First-principles data

Within r2SCAN meta-GGA, trigonal Cu$_{2}$LiP$_{2}$Sr [P$\bar{3}$m1] is found to have an E$_{form}$ of -0.7 eV per atom.

calcite-type lutetium borate was studied in SCAN (remark: doubtful: it includes the strain energy of another functional's geometry), where its E$_{form}$ equals -3.4 eV per atom.

Ag3Au2In5Se10 [P1] was studied in r2SCAN+rVV10, where its E$_{form}$ equals -0.4 eV per atom.

trigonal BrIPb [P3m1] was studied in rev-vdW-DF2, where its E$_{form}$ equals -1.0 eV per atom.

tetragonal Cl$_{2}$Cu$_{2}$O$_{4}$PdSr$_{2}$ [I4/mmm] was studied in r2SCAN+rVV10, where its E$_{form}$ equals -1.8 eV per atom.

Within LAK, tetragonal ordered Sn$_{0.5}$Si$_{0.5}$O$_{2}$ [I$\bar{4}$] is found to have an E$_{form}$ of -2.3 eV per atom.

Within r2SCAN meta-GGA, tetragonal H$_{6}$PtSr$_{2}$ [I4/mmm] is found to have an E$_{form}$ of -0.6 eV per atom.

tetragonal Ac$_{2}$In$_{4}$IrTl$_{4}$ [P4/mmm] was studied in r2SCAN meta-GGA, where its E$_{form}$ equals -0.3 eV per atom.

orthorhombic O$_{4}$Pb$_{3}$Sn [Imma] was studied in DFT-LDA (remark: doubtful: it includes the strain energy of another functional's geometry), where its E$_{form}$ equals -1.4 eV per atom.

Within r2SCAN+rVV10, monoclinic potassium hexaiodotellurate (K$_{2}$TeI$_{6}$) [P2$_{1}$/c] is found to have an E$_{form}$ of -0.9 eV per atom.

Within HSE06+D3, monoclinic H$_{2}$SSi$_{3}$ [C2/m] is found to have an E$_{form}$ of -0.1 eV per atom.

Within r2SCAN+rVV10, LiAgIn2Po4 [Pc] is found to have an E$_{form}$ of -0.3 eV per atom.

tetragonal ordered In$_{0.5}$Ga$_{0.5}$S [I4/mcm] was studied in r2SCAN+rVV10, where its E$_{form}$ equals -0.6 eV per atom.

Within GGA-PBE, tetragonal ordered Hf$_{0.5}$Zr$_{0.5}$C [P4/nmm] is found to have an E$_{form}$ of -1.0 eV per atom.

GdSc2B6 [C2/m] was studied in r2SCAN meta-GGA, where its E$_{form}$ equals -0.7 eV per atom.

Within r2SCAN meta-GGA, trigonal AgCuIrRu [P3m1] is found to have an E$_{form}$ of 0.2 eV per atom.